formula & space group & system & method & result \\
\hline
TiVFeCo & F$\bar{4}$3m, cubic & - & LDA & net magnetic moment μ 0.44 μB/atom \\
AgZn4Ga & C2/c & - & r²SCAN & ħω_p 6.83 eV; √⟨v_F²⟩ 10.7 ×10⁵ m/s; product of electrical resistivity ρ and carrier mean free path λ 12.2 ×10⁻¹⁶ Ω m²; ħω_p,min 6.23 eV; ω$_p$,max 7.77 eV; resistivity–mean free path product along the best axis 9.75 ×10⁻¹⁶ Ω m² \\
KP & P212121 & (010) surface, ending in K over P and K & r²SCAN+rVV10 & surface LUMO depth below the bulk conduction band minimum 0.43 eV; tensile surface stress τ averaged over in-plane directions 0.3 N/m \\
BiCu3O2(SeO3)2Cl & Pmmn & - & r²SCAN+rVV10 & layer exfoliation energy 43.4 meV/Å²; layer exfoliation energy (ΔE$_{exf}$) 88 meV/atom; ionisation energy of the monolayer 5.35 eV; single-layer electron affinity 4.35 eV \\